First-principles data

HISS predicts that SrZnSn2(010) surface in P2_1/m (11.3 Å thick film) has a calculated band gap of 0.00 eV.